First-principles data

| crystal | symmetry | case | theory | remark | result |
|---|---|---|---|---|---|
| α-alumina | - | gallium–carbon defect pair (Ga_{Al}–C_{Al}) | HSE | C_Al–Ga_Al(-4) has rearranged away from the named sites; the host may rearrange around C_Al–Ga_Al(-4); C_Al–Ga_Al(-4) may not be converged | metastable (3-/4-) charge transition level above the VBM 5.84 eV; metastable (3-/4-) charge transition level below the CBM 2.26 eV |
| CaScBO4 | P21/m | - | r²SCAN | - | hole mass along the b-axis 0.71 m0; hole effective mass at 5° from [101] 4.2 m0; hole effective mass at 10° from [10−1] 19 m0 |